We ran DFT-r2SCAN on D022 Al₃V (+2.25% shear strain between [100] and [001]) and found that its DOS within ~0.2 eV of E_F is 0.214 states/eV per atom, its Fermi-surface average of v_F is 2.029 10⁵ m/s, its strain energy per atom is 2.639 meV per atom and its τ is 2.604 GPa.
We ran DFT-r2SCAN on the (001) surface of ScPtIn2 in Cmcm (11.4 Å film) and found that its DOS within ~0.2 eV of E_F is 0.552 states/eV per atom.